Calculated properties

## In4AlGaAs4Sb2 in #1
DFT (PBEsol) results
unit-cell volume: 338.5 Å³
number of formula units Z: 1

## Rb3KTl2Br6 in #12
r²SCAN+rVV10 results
unit-cell volume: 907.9 Å³
number of atoms in the cell: 24
volume per atom: 37.83 Å³

## Tl2AsP in #122
HSE06 hybrid DFT results
unit-cell volume: 461.6 Å³
number of formula units Z: 4

## Ba2RhNpS6 in #12
r2SCAN meta-GGA results
unit-cell volume: 977.2 Å³
number of formula units Z: 4
volume per atom: 24.43 Å³